DFT results

KLi2VS4 (I-42m, no. 121)
functional: r2SCAN+rVV10
magnetic moment: 0.00 μB per formula unit

CrAu4 (C2/m, no. 12)
functional: DFT (PBEsol)
magnetic moment: 0.00 μB per formula unit

Zr4Ni4Sn3Sb (P-43m, no. 215)
functional: DFT (r2SCAN)
magnetic moment: 0.00 μB per formula unit

SrLa2SnTe2 (P-3m1, no. 164)
functional: DFT (r2SCAN)
magnetic moment: 0.00 μB per formula unit

Li2EuGeS4 (I-42m, no. 121)
functional: HISS
remark: other calculations of this phase find no net moment
magnetic moment: 7.00 μB per formula unit

CsBaSnSbTe2 (Cmcm, no. 63)
functional: DFT (PBE)
magnetic moment: 0.00 μB per formula unit

SnSbP (Pbam, no. 55)
functional: r2SCAN+rVV10
magnetic moment: 0.00 μB per formula unit

β-LiAl (Fd-3m)
functional: DFT (r2SCAN)
magnetic moment: 0.00 μB per formula unit

SrMnCrO4 (P21/m)
functional: DFT (r2SCAN)
magnetic moment: 0.00 μB per formula unit

Mn8Cr (I4/mmm, no. 139)
functional: BEEF-vdW
remark: another spin order may be lower
magnetic moment: 5.76 μB per formula unit

Y2VTe5 (R-3m, no. 166)
functional: r2SCAN+rVV10
remark: the magnetic order is undecided
magnetic moment: 1.54 μB per formula unit

BaVF6 (R-3m, no. 166)
functional: revPBE0
remark: another spin order may be lower
magnetic moment: 1.00 μB per formula unit

KVWCl6 (P1, no. 1)
functional: hybrid DFT (HSE06)
magnetic moment: 0.00 μB per formula unit

CeB2C (R-3m)
functional: DFT (r2SCAN)
magnetic moment: 0.00 μB per formula unit

Ca2Fe5B4 (Fmmm, no. 69)
functional: DFT (r2SCAN)
magnetic moment: 4.10 μB per formula unit

scheelite-type lanthanum arsenate
functional: DFT (r2SCAN)
magnetic moment: 0.00 μB per formula unit

Ge3MoSe6 (P2/c, no. 13)
functional: r2SCAN+rVV10
magnetic moment: 0.00 μB per formula unit

Cu2MoBr6 (R-3, no. 148)
functional: hybrid DFT (HSE06)
magnetic moment: 2.00 μB per formula unit

Mo3GaSi5 (P3221)
functional: DFT (r2SCAN)
magnetic moment: 0.00 μB per formula unit

HfMnIr2 (Pmmm)
functional: DFT (r2SCAN)
magnetic moment: 0.00 μB per formula unit

Gd2RuOsP2O2 (P-4m2, no. 115)
functional: DFT (r2SCAN)
magnetic moment: 0.00 μB per formula unit

Mg2Mn3O5 (C2/m)
functional: DFT (r2SCAN)
magnetic moment: 0.00 μB per formula unit

Al2GeTe (P-4m2, no. 115)
functional: DFT (r2SCAN)
magnetic moment: 0.00 μB per formula unit

Rb2IrF6 (P-3m1)
functional: DFT (PBE)
magnetic moment: 1.00 μB per formula unit

ZrMoN2 (Pnma, no. 62)
functional: DFT (r2SCAN)
magnetic moment: 0.00 μB per formula unit

MnPt2Ni3 (Pmmm, no. 47)
functional: DFT (r2SCAN)
remark: another spin order may be lower
magnetic moment: 6.61 μB per formula unit

Cu18Sc17SbO36 (P-3m1)
functional: r2SCANh
magnetic moment: 0.00 μB per formula unit

Ga17SbO18(AsO4)6 (P1, no. 1)
functional: r2SCANh
magnetic moment: 0.00 μB per formula unit

URuSb2 (P4/nmm, no. 129)
functional: DFT (r2SCAN)
magnetic moment: 0.00 μB per formula unit

MoMnOsGa (I-4m2)
functional: DFT (r2SCAN)
magnetic moment: 0.00 μB per formula unit

BaSi6ON8 (Imm2, no. 44)
functional: hybrid DFT (HSE06)
magnetic moment: 0.00 μB per formula unit

VReCl6 (P312, no. 149)
functional: hybrid DFT (HSE06)
magnetic moment: 0.00 μB per formula unit